Stillinger-Weber (force field) run on Zn5SSe4 [I-4] finished: cell volume = 444.3 Å³, number of atoms in the cell = 20, volume per atom = 22.22 Å³
PBEsol run on ordered Sr₀.₅Ba₀.₅Hf₀.₅Zr₀.₅O₃ [No. 123] finished: cell volume (20 atoms) = 283.7 Å³, volume per atom = 14.18 Å³
r2SCAN run on SbO₂ [No. 160] finished: cell volume (hexagonal axes, 54 atoms) = 891.5 Å³
HSE06 run on Ca₃Ti₂O₇ [No. 139] finished: cell volume (24 atoms) = 286.1 Å³, volume per atom = 11.92 Å³
r2SCAN run on KCuS [No. 129] finished: cell volume (6 atoms) = 121.9 Å³
r2SCAN run on Nb₂O₅ [No. 40] (remark: doubtful: the cells may differ in a second way, such as a distortion that only some of them made, so their differences needn't come from the stated change) finished: cell volume (Z = 4) = 637.8 Å³
r2SCAN run on La6Au5Ge [Immm] finished: cell volume = 643.7 Å³, number of formula units Z = 2
r2SCAN run on Ni₄BeBH₂ [No. 97] finished: cell volume (Z = 2) = 116.6 Å³, volume per atom = 7.290 Å³
LDA run on L10 CoPt [No. 123] finished: cell volume = 25.16 Å³, number of formula units Z = 1, volume per atom = 12.58 Å³
vdW-DF-C09 run on hexagonal HgO finished: cell volume (Z = 3) = 89.47 Å³, volume per atom = 14.91 Å³
r2SCAN run on CoAuIn [No. 74] finished: cell volume (Z = 4) = 226.3 Å³
r2SCAN0 run on Cs [No. 225] finished: cell volume (4 atoms) = 501.5 Å³, volume per atom = 125.4 Å³
PBEsol run on AuSbW₂O₈ [No. 3] finished: cell volume (Z = 1) = 159.3 Å³
PBEsol run on MoPt [No. 51] finished: cell volume = 59.50 Å³, number of formula units Z = 2, volume per atom = 14.88 Å³
PET-MAD-S 1.6 (machine-learned potential) run on ordered Ga₀.₂₅Al₀.₇₅N [No. 156] finished: cell volume = 85.27 Å³, number of atoms in the cell = 8, volume per atom = 10.66 Å³
PET-OMat-S (machine-learned potential) run on Ga₂In₃P₂Sb₃ [No. 8] finished: cell volume = 595.0 Å³, number of formula units Z = 2